DFT results

## Ga3Al3P2As4 (P3m1)
PBEsol results
volume of the unit cell (12 atoms): 263.1 Å³
volume per atom: 21.93 Å³

## RhAg5Au3 (Imm2)
PET-OMat-S (machine-learned potential) results
volume of the unit cell: 312.5 Å³
number of formula units Z: 2

## C54-titanium disilicide
optB88-vdW results
volume of the unit cell: 348.4 Å³
number of formula units Z: 8
volume per atom: 14.52 Å³

## defect chalcopyrite mercury gallium sulfide
MACE-MPA-0 (machine-learned potential) results
volume of the unit cell: 334.6 Å³
number of atoms in the cell: 14
volume per atom: 23.90 Å³

## Ti6GaO (R-3)
LAK results
volume of the unit cell (hexagonal axes, Z = 3): 374.5 Å³
volume per atom: 15.61 Å³

## Fe3CoMn2 (P4/mmm)
MEAM (force field) results
volume of the unit cell: 71.21 Å³
number of atoms in the cell: 6
volume per atom: 11.87 Å³

## rubidium beryllium borate fluoride (RbBe2(BO3)F2) (R32)
r2SCAN+rVV10 results
volume of the unit cell (hexagonal axes): 327.5 Å³
number of atoms in the cell: 27

## Sr4Au2N (I4/mmm)
PBEsol results
volume of the unit cell: 399.6 Å³
number of formula units Z: 2

## CTi2 (P-3m1)
SevenNet-0 (machine-learned potential) results
volume of the unit cell (Z = 1): 39.77 Å³

## OsTlOCl4 (C2/m)
r2SCAN+rVV10 results
volume of the unit cell (14 atoms): 301.2 Å³

## Pd2AuInSn (P3m1)
BLYP results
volume of the unit cell (Z = 1): 107.9 Å³

## Li2AuTaSe2S2 (Fmm2)
r2SCAN results
volume of the unit cell (Z = 4): 748.4 Å³